Simulation summary

Formula & Symmetry & Method & Nb–O nearest-neighbor distance [angstrom] & Li–O nearest-neighbor distance [angstrom] & Nb–F nearest-neighbor distance [angstrom] & Ca–O nearest-neighbor distance [angstrom] \\
\hline
CaFLiNb2O6 & I-4m2 & r2SCAN & 1.77 & 2.11 & 2.31 & 2.59 \\